HSE predicts that orthorhombic GaTeI (Pnnm) has a theoretical minimum direct band gap of 2.37 eV and a theoretical band gap including spin-orbit coupling of 2.15 eV. r2SCAN+rVV10 gives cubic Fr2LiDyI6 (Fm-3m) (remark: 4f levels left out) a theoretical minimum direct band gap of 3.49 eV, a theoretical band gap including spin-orbit coupling of 3.23 eV and a theoretical min. direct gap (incl. SOC) of 3.23 eV.